[DFT (PBEsol)] WReS6 (P4/m): volume of the unit cell = 162.2 Å³, number of formula units Z = 1
[r2SCAN+SOC] ordered Mg0.5Zn0.5Cu (P4/mmm): volume of the unit cell = 54.43 Å³, number of atoms in the cell = 4
[DFT-LDA] ordered In0.5Al0.5P0.75As0.25 (Cmm2): volume of the unit cell = 366.0 Å³, number of atoms in the cell = 16
[DFT (PBEsol)] CsInF3 (Fm-3m): volume of the unit cell = 816.8 Å³, number of atoms in the cell = 40, volume per atom = 20.42 Å³
[r2SCAN meta-GGA] Fe5B6 (Cmmm): volume of the unit cell = 173.1 Å³, number of formula units Z = 2
[MACE-MPA-0 (machine-learned potential)] Ba3CaGe2O9 (P-3m1): volume of the unit cell (15 atoms) = 213.1 Å³
[r2SCAN meta-GGA] Nd3Pt4Zn4 (Immm): volume of the unit cell (22 atoms) = 434.9 Å³
[r2SCAN meta-GGA] Co2Pt5Ni3Si5 (R3m): volume of the unit cell (hexagonal axes) = 640.0 Å³, number of atoms in the cell = 45
[PET-MAD-S 1.6 (machine-learned potential)] CaO2 (C2/c): volume of the unit cell (Z = 4) = 148.1 Å³, volume per atom = 12.34 Å³
[r2SCAN meta-GGA] MgNb2Se4 (Pbcn): volume of the unit cell (28 atoms) = 581.8 Å³, volume per atom = 20.78 Å³
[r2SCAN+rVV10] TeO2 (Pbcn): volume of the unit cell = 201.4 Å³, number of atoms in the cell = 12, volume per atom = 16.78 Å³
[DFT-LDA] InGa3N4 (Pm): volume of the unit cell = 98.34 Å³, number of formula units Z = 1, volume per atom = 12.29 Å³
[r2SCAN meta-GGA] Ca2LaTaO6 (R-3): volume of the unit cell (hexagonal axes) = 433.5 Å³, number of formula units Z = 3, volume per atom = 14.45 Å³
[AM05] double hexagonal close-packed La: volume of the unit cell = 140.6 Å³, number of atoms in the cell = 4, volume per atom = 35.15 Å³
[r2SCAN+rVV10] Na2Sc2ZrSe6 (C2/m): volume of the unit cell (Z = 2) = 536.4 Å³, volume per atom = 24.38 Å³
[r2SCAN meta-GGA] CdSnTe2 (R-3m): volume of the unit cell (hexagonal axes) = 722.2 Å³, number of atoms in the cell = 24